First-principles data

Q: What does r2SCAN+rVV10 give for CsNb6I11 (P6_322, hexagonal)?
A: The energy above the hull (EAH) is 0.0 meV atom⁻¹, the cohesive energy is 3.91 eV/atom, the ρ_calc is 5.48 g cm⁻³ and the SOC-corrected formation energy is -0.708 eV/atom.